C₂H₈CaN₈O₆ (space group C2/c) by r2SCAN+rVV10 → mean electron effective mass 20.00 m_e
SnO₂ (space group Pbcn) by r²SCAN → rms displacement at 298 K (Sn, a) 0.057 Å, rms displacement at 298 K (Sn, b) 0.054 Å, rms displacement at 298 K (Sn, c) 0.051 Å, rms displacement at 298 K (O, a) 0.077 Å, rms displacement at 298 K (O, b) 0.073 Å, rms displacement at 298 K (O, c) 0.067 Å
ZnWN₂ (space group P6₃mc), (0001) surface, terminated by N over W and, on the other side, terminated by Zn over N by r²SCAN → mean surface energy 1.99 J/m², mean tensile surface stress averaged over directions -0.3 N/m
Ti₃Ir₂Ga (space group P4/mmm) by r²SCAN → mean Bader basin volume (Ti) 10.0 Å³, mean Bader basin volume (Ir) 20.7 Å³, mean Bader basin volume (Ga) 20.8 Å³
ScFeC (space group C2/m) by r²SCAN → volume 11.7 Å³/atom
Sm(SeO3)Cl (space group Pnma), interstitial Cl, in equilibrium with the phases into which the crystal would decompose by r2SCAN with HSE06 band edges (remark: further charges may be stable) → formation energy with Fermi level in mid gap 0.96 eV
CsPO₃ (space group Immm) by MACE-MPA-0+D3(BJ) (machine-learned potential) → volume 22.6 Å³/atom
RbScGeCl6 (space group P312), -1.5% biaxial strain in the (10-10) plane by DSH → computed band gap 6.29 eV
tetragonal PbTiO₃(210) deposited on cubic AlSb(110) by r2SCAN+rVV10 → shortest distance across 1.76 Å
Gd₂SiCl₂ (space group P3̄m1) by r2SCAN+rVV10 → mean electron effective mass 0.33 m_e
La₁₁Au₄In₉ (space group Cmmm) by r²SCAN → computed band gap 0.00 eV
RbAgLaBr₅ (space group C2/c) by r2SCAN+rVV10 → nearest neighbours (Ag–Br) 2.68 Å, nearest neighbours (La–Br) 2.91 Å, nearest neighbours (Rb–Br) 3.34 Å
MnFe₆Ga₆ (space group Immm) by r²SCAN → volume 13.7 Å³/atom
KVO(AsO4) (space group Pna21) by r2SCAN+U → effective density of valence states at 300 K 3.8e+20 per cm³, distance to the next valence band of its spin 0.00 eV, distance to the valence top of the other spin 1.53 eV
In7Ga2Sn2 (space group C2/m) by r²SCAN → states at the Fermi level per eV per atom of its element (In 5s) 0.11, states at the Fermi level per eV per atom of its element (In 5p) 0.27, states at the Fermi level per eV per atom of its element (Ga 4s) 0.11, states at the Fermi level per eV per atom of its element (Ga 4p) 0.28, states at the Fermi level per eV per atom of its element (Sn 5s) 0.079, states at the Fermi level per eV per atom of its element (Sn 5p) 0.37
BaSr₂(AsO₄)₂ (space group R3̄m), hole transport by HSE06 with spin–orbit coupling (remark: The holes are so heavy that they may hop rather than move in bands, which the calculation assumes) → Seebeck coefficient at 300 K (doping 1e+18 per cm³) 771 μV/K, Seebeck coefficient at 300 K (doping 1e+19 per cm³) 573 μV/K, Seebeck coefficient at 300 K (doping 1e+20 per cm³) 377 μV/K, Seebeck coefficient at 300 K (doping 1e+21 per cm³) 197 μV/K
Sc3Li2Zn (space group P4/mmm) by PBEsol → bulk modulus 46 GPa
Ca₃Ti₂O₇ (space group Cmc2₁) by r²SCAN → density 3.81 g/cm³, energy above competing phases 11 meV/atom, cohesive energy 6.36 eV/atom; vs experiment: density 3.75 g/cm³ (annealed at 1200 C)
SrPdAs (space group P6̄m2), in the BaPdAs lattice by PET-MAD-S 1.6 (machine-learned potential) → shear modulus (Hill average) 22.02 GPa, Young's modulus (Hill average) 57.75 GPa, elastic constant C11 105.3 GPa, elastic constant C12 64.01 GPa, elastic constant C13 18.46 GPa, elastic constant C33 72.53 GPa
BiSn₃Se₆ (space group P2₁/m) by r2SCAN+rVV10 → states at the Fermi level per eV per atom of its element (Bi 6s) 0.027, states at the Fermi level per eV per atom of its element (Bi 6p) 0.071, states at the Fermi level per eV per atom of its element (Sn 5s) 0.20, states at the Fermi level per eV per atom of its element (Sn 5p) 0.063, states at the Fermi level per eV per atom of its element (Se 4p) 0.21
MgGeN2 (space group Cm), Co on Mg's site, site 2a at 0 0 0 by HSE06 (remark: further charges may be stable) → transition level above valence band (+1/0) 0.57 eV, transition level below conduction band (+1/0) 2.19 eV
Cs₃AgCa₂F₉ (space group C2/m) by r²SCAN → energy above hull 28 meV/atom, cohesive energy 4.29 eV/atom, density 4.61 g/cm³
L21 Co₂ZnGe, (110) surface, terminated by Co₂ZnGe over Co₂ZnGe by r²SCAN → work function 4.84 eV
HfVF₆ (space group Fm3̄m), (100) surface, terminated by a half-occupied layer of F over HfVF₄, 2 F and HfVF₄, from the bulk band edges by r2SCAN+U → surface electron affinity 2.23 eV
C15b YMgNi₄, (100) surface by r²SCAN → work function 4.01 eV
V₆MoRu (space group Amm2) by r²SCAN → states at the Fermi level per eV per atom of its element (V 3d) 1.08, states at the Fermi level per eV per atom of its element (Mo 4d) 0.46, states at the Fermi level per eV per atom of its element (Ru 4d) 0.30
Rb₂CuScBr₆ (space group Fm3̄m) by r2SCAN+rVV10 shifted to the HSE06 gap → refractive index at long wavelengths 1.93, electronic permittivity 3.71, refractive index at 589 nm 1.99, Abbe number 18, onset of direct absorption at 1 per μm 3.58 eV, computed onset above band gap 0.08 eV
Sr₄PbTe₅ (space group I4/m) by mBEEF → hole mass (harmonic mean over directions) 0.324 m_e
TaMo₂Mn (space group Immm) by HSE06 → formation energy 0.38 eV/atom
tetragonal SnO₂(100) grown on cubic FeSi(100) by r2SCAN+rVV10 with HSE06 band edges → valence offset (film less substrate) -2.22 eV, conduction offset (film less substrate) -0.82 eV
Sr2CoSbO6 (space group I4/mmm) by r2SCAN+U → formation energy -2.28 eV/atom
MnAu₇ (space group I4/mmm) by SevenNet-l3i5 (machine-learned potential) → shear modulus (Hill average) 11.90 GPa, Young's modulus (Hill average) 34.60 GPa, highest zone-centre vibration of the computed cell 152.4 cm⁻¹, Poisson's ratio (Hill average) 0.454, longitudinal speed of sound in a polycrystal 2.887 km/s, transverse speed of sound in a polycrystal 0.836 km/s